* BaLiCuAs₂ (P4/nmm): DFT (PBEsol) cell volume (Z = 2) 201.6 Å³, volume per atom 20.16 Å³